First-principles data

SrSbO2Br (Cmcm) was studied in r²SCAN + spin-orbit coupling, where its SOC-corrected r2SCAN band gap equals 3.35 eV.
Within r²SCAN + spin-orbit coupling, Bi2S3 (R-3c) (remark: The undoped crystal's own electrons and holes change the coefficient by 10 μV/K or more up to 10¹⁸ per cm³ at 600 K and up to 10¹⁹ at 900 K, and the second set's often at heavier doping and lower temperature too. Those values hang on the gap, and on giving electrons and holes the same relaxation time. r2SCAN usually makes a gap too narrow. HSE06 gives these bands a gap of 0.86 eV) is found to have a conductivity-to-relaxation-time ratio (undoped, a direction, 600 K) of 0.021 ×10¹⁸ per Ω m s, a conductivity-to-relaxation-time ratio (undoped, a direction, 900 K) of 0.29 ×10¹⁸ per Ω m s, an intrinsic c-axis conductivity per unit relaxation time (σc/τ) at T = 600 K of 0.011 ×10¹⁸ per Ω m s and an intrinsic c-axis conductivity per unit relaxation time (σc/τ) at T = 900 K of 0.15 ×10¹⁸ per Ω m s.
Within r2SCAN, Sm3Ir (Pnma) is found to have a crystallographic density Dx of 9.37 g cm⁻³, an energy above the convex hull of competing phases of 0 meV/atom and a DOS at EF of 0.96 per eV per atom.
MgZnIn4O8 (R3m) was studied in r2SCAN, where its theoretical minimum vertical band gap equals 1.855 eV.
Within PBEsol, CoCuCsS2 (I-4m2) is found to have a volume per atom of 20 Å³ per atom.
PtP2S6 (R3) was studied in r²SCAN+rVV10, where its shear modulus of elasticity equals 19.0 GPa, its elastic modulus equals 47.6 GPa, its Poisson coefficient equals 0.25, its crystallographic density Dx equals 4.01 g cm⁻³, its bulk modulus of elasticity equals 24.8 GPa and its universal anisotropy index A^U equals 7.1.
Nb2Ca2O7 (P2_1) was studied in r2SCAN, where its spontaneous polarization Ps equals 20.7 μC cm⁻², its upper limit of the energy barrier to polarisation reversal equals 12.7 meV/atom, its upper bound to the double-well depth of the polar distortion equals 12.7 meV/atom, its upper bound on the ideal switching field equals 19.2 MV/cm and its energy of the nonpolar reference structure relative to the polar phase equals 12.7 meV/atom.
Within r2SCAN, GaCuLa2O6 (P2_1/c) is found to have a maximum on-site magnetic moment of 0.79 μ_B, a μ_0M_s of 0.00 T and a magnetic energy difference ΔE = E_other − EFM (lowest-energy other order) of -172 meV per magnetic atom.